First-principles data

Calculations on ScMgPt2Al (I-4m2) with r2SCAN yield a lowest ω_opt(Γ) (< 0 if imaginary) of 88.26 1/cm.
With HSE06, we obtain for B19 TiPt (Pmma) a lowest ω_opt(Γ) (< 0 if imaginary) of 74.90 1/cm.